First-principles data

[SevenNet-0 (machine-learned potential)] cadmium pyrotantalate [C2/m, No. 12]: unit-cell volume = 357.3 Å³, number of atoms in the cell = 22, volume per atom = 16.24 Å³
[DFT (r2SCAN)] Heusler Cu2TiIn [Fm-3m]: unit-cell volume = 238.1 Å³, number of formula units Z = 4, volume per atom = 14.88 Å³
[r2SCAN+rVV10] Eu2 O7 P2 [C2/m, No. 12]: unit-cell volume = 318.3 Å³, number of atoms in the cell = 22
[DFT (PBEsol)] Pt1 S1 Sn1 [P213, No. 198]: unit-cell volume = 228.2 Å³, number of formula units Z = 4
[RPBE] Al4 Cu1 Pt1 [I422, No. 97]: unit-cell volume = 191.6 Å³, number of formula units Z = 2
[r2SCAN+U] HgCo(CO3)2 [R-3]: unit-cell volume (hexagonal axes) = 322.5 Å³, number of atoms in the cell = 30
[DFT (r2SCAN)] C12 Lu2 Zr11 [P-1, No. 2]: unit-cell volume (25 atoms) = 346.2 Å³, volume per atom = 13.85 Å³
[PET-OMAD-S (machine-learned potential)] InPSSe3 [P1]: unit-cell volume (Z = 1) = 157.8 Å³, volume per atom = 26.30 Å³
[optB86b-vdW] Ag1 Ti1 Zr2 [P4/mmm, No. 123]: unit-cell volume (Z = 1) = 78.08 Å³
[DFT (PBEsol)] Al6 Ti1 W1 [Cmmm, No. 65]: unit-cell volume (Z = 2) = 241.7 Å³
[DFT (r2SCAN)] BeCd2STe2 [P63mc]: unit-cell volume (Z = 2) = 330.9 Å³, volume per atom = 27.57 Å³
[DFT (PBEsol)] In4Al3P3As4 [R3m]: unit-cell volume (hexagonal axes, 42 atoms) = 1037 Å³
[DFT (PBEsol)] Zr5Zn2Al [I4/mmm]: unit-cell volume = 305.3 Å³, number of formula units Z = 2
[DFT (r2SCAN)] Ba1 C1 Nb2 O3 [I4/mmm, No. 139]: unit-cell volume (28 atoms) = 394.8 Å³
[DFT (r2SCAN)] HoVO4 [I41/amd]: unit-cell volume (24 atoms) = 313.9 Å³
[HSE06+D3] H2 Ni2 O3 [R-3m, No. 166]: unit-cell volume (hexagonal axes, 21 atoms) = 164.4 Å³, volume per atom = 7.830 Å³
[GFN1-xTB (tight binding)] Ga2 In1 N4 Sc1 [P1, No. 1]: unit-cell volume = 188.5 Å³, number of formula units Z = 2
[DFT (PBE)] dimagnesium silicide [I4/mmm, No. 139]: unit-cell volume = 116.1 Å³, number of formula units Z = 2, volume per atom = 19.35 Å³
[hybrid DFT (HSE06)] Ga2S2Te [I41md]: unit-cell volume = 524.2 Å³, number of atoms in the cell = 20
[OFR2] bcc molybdenum: unit-cell volume = 30.94 Å³, number of atoms in the cell = 2, volume per atom = 15.47 Å³
[PET-OMat-S (machine-learned potential)] Al12 Ta1 [Im-3, No. 204]: unit-cell volume (Z = 2) = 450.8 Å³
[WC] Cd2 Cu9 Ge1 [P4/mmm, No. 123]: unit-cell volume = 156.1 Å³, number of atoms in the cell = 12, volume per atom = 13.01 Å³
[PET-OMAD-S (machine-learned potential)] cubic perovskite thallium cadmium trichloride: unit-cell volume (5 atoms) = 135.3 Å³
[hybrid DFT (HSE06)] zinc-blende AlP [F-43m]: unit-cell volume (8 atoms) = 164.5 Å³, volume per atom = 20.56 Å³
[DFT (r2SCAN)] Ba1 La1 Sr4 [Amm2, No. 38]: unit-cell volume (12 atoms) = 641.3 Å³
[DFT (r2SCAN)] hcp copper: unit-cell volume = 23.17 Å³, number of atoms in the cell = 2
[PET-OMat-S (machine-learned potential)] cadmium monosulfide [P63mc, No. 186]: unit-cell volume (16 atoms) = 418.5 Å³, volume per atom = 26.15 Å³
[r2SCAN+rVV10] Cu2 Fr2 Te4 V1 [C222, No. 21]: unit-cell volume (Z = 2) = 586.3 Å³, volume per atom = 32.57 Å³
[DFT (r2SCAN)] Bi1 Ir4 O12 Y1 [C2/m, No. 12]: unit-cell volume (Z = 2) = 452.6 Å³, volume per atom = 12.57 Å³
[SCAN] Ca2 O6 Pb1 Ti1 [Fm-3m, No. 225]: unit-cell volume = 524.9 Å³, number of atoms in the cell = 40
[rVV10] Mn1 Te2 Zn1 [P-4m2, No. 115]: unit-cell volume (Z = 1) = 112.3 Å³, volume per atom = 28.07 Å³
[DFT (r2SCAN)] RuZn3 [I4/mmm]: unit-cell volume (16 atoms) = 216.2 Å³